Simulation summary

WNbC2 (Pmm2), ε_[100] = +3%, uniaxial by WC → density of states within about 0.4 eV of the Fermi level 0.545 states/eV per atom
SnGe13 (I-4m2) by LDA → density of states within about 0.4 eV of the Fermi level 0.055 states/eV per atom